formula & symmetry & case & functional & remark & result \\
\hline
C14H8S6 & P2_1/c, no. 14 & under 1 GPa & HSE06+D3(BJ) & doubtful: the cell isn't fully relaxed & softest optical mode frequency at q = 0 (negative if unstable) 16.69 1/cm \\
Hg1 S1 Se4 Zn4 & R3m, no. 160 & biaxially strained by +1% in the (10-10) plane & r²SCAN & - & softest optical mode frequency at q = 0 (negative if unstable) 22.61 1/cm \\
AgSc2In & P4/mmm & - & PBEsol & - & softest optical mode frequency at q = 0 (negative if unstable) 13.66 1/cm \\
CuBGeS4 & I-4 & - & PET-MAD-S 1.6 (machine-learned potential) & - & softest optical mode frequency at q = 0 (negative if unstable) 108.6 1/cm \\
Mo3S4SeTe & Cm & - & r2SCAN+D3(BJ) & - & softest optical mode frequency at q = 0 (negative if unstable) 98.40 1/cm \\
Cd1 In1 Ti10 & C2/m, no. 12 & - & r²SCAN & - & softest optical mode frequency at q = 0 (negative if unstable) 71.07 1/cm \\
Cd1 Sn1 Sr1 & P6_3mc, no. 186 & - & PBEsol & - & softest optical mode frequency at q = 0 (negative if unstable) 71.55 1/cm \\
Cd3N2 (cadmium nitride) & P-3m1, no. 164 & - & PBEsol & - & softest optical mode frequency at q = 0 (negative if unstable) 77.89 1/cm \\
Be2GeSiP4 & I-4 & - & MACE-MPA-0 (machine-learned potential) & - & softest optical mode frequency at q = 0 (negative if unstable) 144.6 1/cm \\
RbTl2NbSe4 & I-42m & at 2 GPa & PBEsol & - & softest optical mode frequency at q = 0 (negative if unstable) 22.25 1/cm \\
Ti4SiN3 & R-3m & - & PBEsol & - & softest optical mode frequency at q = 0 (negative if unstable) 109.7 1/cm \\
SrAl2S4 & I422 & - & r2SCAN+D3(BJ)-ATM & - & softest optical mode frequency at q = 0 (negative if unstable) 63.77 1/cm; average high-frequency dielectric constant 4.287; direction-averaged n(0) 2.071; Δn (n_e − n_o) 0.104 \\
Al1 In6 Sb7 & R3m, no. 160 & - & PET-OMAD-S (machine-learned potential) & - & softest optical mode frequency at q = 0 (negative if unstable) 21.03 1/cm \\
As2 Y3 & R-3m, no. 166 & - & HSE12s & - & softest optical mode frequency at q = 0 (negative if unstable) 76.91 1/cm \\
TaVPt6 & Cmmm & +1.6% biaxial strain in the (001) plane & r²SCAN & - & softest optical mode frequency at q = 0 (negative if unstable) 50.92 1/cm \\
Fe5Pt & Cmmm & - & PBEsol & - & softest optical mode frequency at q = 0 (negative if unstable) 130.1 1/cm \\